r²SCAN gives rhombohedral Nb₃TiO₆ [R3̄] a net magnetisation per formula unit of 0.00 Bohr magnetons. SCAN predicts that MgV2O4 [I41/amd] has a net moment of 0.00 μB/formula unit. r²SCAN predicts that tetragonal Rh₅FeSc₂B₂ [P4/mbm] has a total magnetic moment of 4.75 μB per formula unit. LDA predicts that trigonal MnTeF [P3m1] (remark: not the ground state) has a total spin moment of 4.31 μB/formula unit. r²SCAN gives La6AuAl2 [P-62m] a total spin moment of 0.46 μB/formula unit. r2SCAN+rVV10 predicts that Bi2Sb [Pmma] has a total spin moment of 0.00 μB per formula unit. GGA-PBEsol predicts that monoclinic Sn₄RhSm₄ [C2/m] (remark: 4f moments left out) has a magnetic moment of 0.00 μB per formula unit. GGA-PBE predicts that tetragonal BiPb₂CuCr [P4₂/mnm] has a magnetic moment of 0.00 μB/formula unit.